- V<sub>2</sub>O<sub>5</sub> (space group #12), nickel-on-vanadium substitution (Ni<sub>V</sub>), chemical potential limit: equilibrium with host decomposition phases: r2SCAN+rVV10 with HSE06 band edges (remark: further charges may be stable) energy of defect formation with the Fermi level at the gap centre 2.96 eV